DFT results

At the r2SCAN meta-GGA level, the (10-11) surface of LiSn4 (P-6m2) shows a surface energy γ of 0.38 J/m2.
At the HSEsol level, KMoBr6 (R-3m) (on the lattice of RbMoBr6) shows a calculated E_g of 0.96 eV.
At the non-SCC DFTB+LJ (tight binding) level, C24H20Si (P-42_1c, tetragonal) (biaxial ε_∥ = -0.5%, (110) plane) shows a calculated E_g of 5.21 eV.
At the r2SCAN meta-GGA level, Ba5CAs2 (P1, triclinic) shows a density of 4.43 g cm⁻³ and a formation energy ΔE_cp relative to the most competing phases of 26 meV/atom.